Within DFT (PBEsol), trigonal MnHgSSe [P3m1, no. 156] (remark: not the ground state) is found to have a unit cell volume (Z = 1) of 99.80 Å³ and a volume per atom of 24.95 Å³. Cs3SbBr6 [R-3c] was studied in r2SCAN+rVV10, where its unit cell volume (hexagonal axes, 60 atoms) equals 2559 Å³ and its volume per atom equals 42.65 Å³. hexagonal chromium monohydride was studied in r2SCAN+rVV10, where its unit cell volume (Z = 2) equals 30.64 Å³. Within DFT (r2SCAN), tetragonal BiMn₂Sb [P4mm, no. 99] is found to have a unit cell volume (Z = 1) of 115.2 Å³. rhombohedral VCr₃Si₄ [R3, no. 146] was studied in DFT (PBEsol), where its unit cell volume (hexagonal axes) equals 290.7 Å³, its number of atoms in the cell equals 24 and its volume per atom equals 12.11 Å³. trigonal Sn₇PdCs₈I₈O₄₈ [P312, no. 149] was studied in r2SCANh, where its unit cell volume equals 1308 Å³ and its number of formula units Z equals 1. Within r2SCAN+U, orthorhombic Mn₂CsF₆ [Imma, no. 74] is found to have a unit cell volume (36 atoms) of 596.5 Å³. rhombohedral iron(III) bromide (FeBr₃) [R3̄, no. 148] was studied in DFT-LDA, where its unit cell volume (hexagonal axes) equals 591.2 Å³ and its number of atoms in the cell equals 24. InTa8B2Te8 [Cm] was studied in DFT (r2SCAN), where its unit cell volume equals 994.5 Å³ and its number of atoms in the cell equals 38. Pd4Pt4Si [Cm] was studied in DFT (r2SCAN), where its unit cell volume equals 265.7 Å³ and its number of atoms in the cell equals 18. Within hybrid DFT (HSE06), h-yttrium indium oxide is found to have a unit cell volume (Z = 6) of 417.9 Å³. Within DFT (r2SCAN), monoclinic ordered Sc₂Te₁.₅Se₁.₅ [C2, no. 5] is found to have a unit cell volume (20 atoms) of 548.7 Å³ and a volume per atom of 27.43 Å³. cubic CdSr [Pm3̄m, no. 221] was studied in SCAN, where its unit cell volume (Z = 1) equals 64.57 Å³. orthorhombic H₃PO₃ [Pna2₁, no. 33] was studied in r2SCAN+rVV10, where its unit cell volume equals 555.5 Å³, its number of formula units Z equals 8 and its volume per atom equals 9.920 Å³. Within PET-MAD-S 1.6 (machine-learned potential), orthorhombic MoTa₂Ti [Immm, no. 71] is found to have a unit cell volume (8 atoms) of 138.7 Å³. Within r2SCAN+rVV10, Al3SbSe4 [P21/m] is found to have a unit cell volume of 427.5 Å³ and a number of formula units Z of 2. cubic GaTiAu₂ [Fm3̄m, no. 225] was studied in DFT (PBE), where its unit cell volume (16 atoms) equals 272.5 Å³ and its volume per atom equals 17.03 Å³. Within MACE-MPA-0+D3(BJ) (machine-learned potential), monoclinic Bi₃SbTe₄S₂ [Pm, no. 6] is found to have a unit cell volume of 305.5 Å³, a number of formula units Z of 1 and a volume per atom of 30.55 Å³. CuTeAsSe [R3m] was studied in mBEEF, where its unit cell volume (hexagonal axes) equals 308.4 Å³ and its number of atoms in the cell equals 12. cubic InPt₄Tm [F4̄3m, no. 216] was studied in DFT (PBE), where its unit cell volume (Z = 4) equals 441.8 Å³. NbW2 [Fd-3m] was studied in DFT (PBEsol), where its unit cell volume equals 410.9 Å³ and its number of atoms in the cell equals 24. rhombohedral MnCdSeTe [R3m, no. 160] was studied in PET-OMat-S+D3(BJ) (machine-learned potential) (remark: not the ground state), where its unit cell volume (hexagonal axes, Z = 3) equals 350.7 Å³ and its volume per atom equals 29.22 Å³. Pb5S4Te [C2/m] was studied in DFT (r2SCAN), where its unit cell volume equals 563.8 Å³, its number of formula units Z equals 2 and its volume per atom equals 28.19 Å³. Within DFT (r2SCAN), tetragonal AuNbZr₂ [P4₂/mmc, no. 131] is found to have a unit cell volume (Z = 2) of 157.7 Å³.